Computed values

1. Sn2Ge4Te7 (R-3m): r²SCAN+rVV10 Sn 5s orbital occupancy per atom 1.7, EF-referenced center of mass of the occupied Sn 5s partial DOS -6.60 eV, Sn 5p orbital occupancy per atom 2.2, Ge 4s orbital occupancy per atom 1.8, EF-referenced center of mass of the occupied Ge 4s partial DOS -7.42 eV, Ge 4p orbital occupancy per atom 2.3
2. B3 H12 N1 (Cmcm, No. 63): HSE calculated bandgap energy 6.8 eV
3. Al1 Hf2 Nb1 (P4/mmm, No. 123): r²SCAN (remark: metallic, and in good metals electrons carry most of the heat) B/G ratio 2.59, longitudinal sound velocity 4.24 km/s, vt 2.14 km/s, average sound velocity 2.40 km/s, Debye temperature (ΘD) 265 K, minimum lattice contribution to the thermal conductivity 0.65 W/m·K
4. Ir3 Pt1 Si4 Sr2 (P-4m2, No. 115): r²SCAN nearest-neighbour Ir–Si distance 2.43 Å, nearest-neighbour Pt–Si distance 2.47 Å, nearest-neighbour Sr–Ir distance 3.19 Å
5. F6 Pd1 Rb2 (Fm-3m, No. 225), interstitial Li atom: r²SCAN with HSE06 band edges (remark: further charges may be stable; Its formation energy is below zero at every Fermi level, so either the crystal takes up this defect in bulk, or a competing phase that would limit it isn't listed) zero-phonon line for hole capture in charge state 0 2.38 eV, lattice reorganization energy λ (h⁺ capture, initial q = 0) 1.43 eV, ⟨ħω⟩ (h⁺ capture, initial q = 0) 43 meV, Huang–Rhys factor (lower bound) for hole capture in the 0 charge state 32.9, classical hole capture barrier (q = 0) 0.16 eV, peak emission energy Eem for hole capture at charge 0 (if radiative) 0.95 eV
6. BiMnO(AsO4) (P-1): r²SCAN+U mean onsite force constant of the bismuth atoms 223 N/m, mean onsite force constant of the manganese atoms 133 N/m, mean onsite force constant of the arsenic atoms 758 N/m, mean onsite force constant of the oxygen atoms 226 N/m
7. Co1 Si1 Sr1 (P4/nmm, No. 129): r²SCAN+rVV10 electronic DOS at the Fermi energy 0.47 per eV per atom
8. In3Sb2As (I4/mmm): AM05 DOS within ~0.2 eV of EF 0.554 states/eV per atom
9. Bi1 Pd5 Sb1 (P4/mmm, No. 123): r²SCAN absorption cross section per unit volume of a small sphere in water from 400 to 700 nm 19 μm²/μm³, absorption cross section per unit volume of a small sphere in water from 700 to 1350 nm 5.4 μm²/μm³
10. B2 Ba1 Ga2 O7 (Cmcm, No. 63): harmonic phonons in HSE06 (as a correction to r²SCAN's) first moment of the normalized HSE06 phonon DOS 496 cm⁻¹, harmonic ZPVE at the HSE06 level 92.3 meV atom⁻¹, wavenumber of the softest cell-doubling phonon with the HSE06 hybrid functional (negative when imaginary) 39 cm⁻¹, HSE06 maximum phonon frequency ω_max 1460 cm⁻¹, 1D u_rms (O, 0 K, HSE06) 0.0595 Å, HSE06-calculated mean force constant of the oxygen sublattice 342 N/m
11. Ag2 O3 (Fdd2, No. 43), Ag vacancy, in equilibrium with the phases into which the crystal would decompose: r²SCAN with HSE06 band edges formation energy in the +2 charge state with the Fermi level at the valence band maximum 0.84 eV, formation energy in the +1 charge state with the Fermi level at the valence band maximum 1.03 eV, formation energy in the -1 charge state with the Fermi level at the valence band maximum 4.11 eV, formation energy in the -2 charge state with the Fermi level at the valence band maximum 6.03 eV
12. LiPbVO4 (P21/m): r²SCAN+rVV10 shifted to the HSE06 gap threshold energy for direct absorption of 1 per micrometer 4.47 eV, calculated energy difference ΔE (absorption onset minus band gap) 0.12 eV, threshold energy for direct absorption of 10 per micrometer 4.51 eV, direct absorption coefficient at 589 nm 0.00 per μm, photovoltaic efficiency limit of a 0.5 μm film from direct optical transitions 0.0 %
13. RbZnMoF6 (Imma): r²SCAN+U electron effective mass along b 0.54 m0, electron effective mass along a 0.55 m0, c-axis electron effective mass 0.56 m0
14. Ba2GeSe2S2 (Ama2): a model fitted to full electron-phonon transport (PBEsol, on bands fitted to HSE06's, with spin-orbit coupling) p-type PF_max (averaged over directions, model fitted to full electron-phonon matrix elements) 3.0 μW/(cm K²), optimal orientation-averaged n-type S²σ from a model fitted to full e-ph matrix elements 2.2 μW/(cm K²)
15. F6 Ga1 Y1 (Fm-3m, No. 225): SevenNet-0 (machine-learned potential) average volume per atom 17 Å3/atom
16. Cu1 Ge1 Nb1 Si1 (P4/nmm, No. 129): r²SCAN plasma energy ħω_p 1.94 eV, rms band velocity at the Fermi level 2.94 ×10⁵ m/s, ρλ 44.0 ×10⁻¹⁶ Ω m², smallest principal plasma frequency 1.93 eV, largest intraband plasma frequency 1.96 eV, resistivity × MFP along the best axis 42.1 ×10⁻¹⁶ Ω m²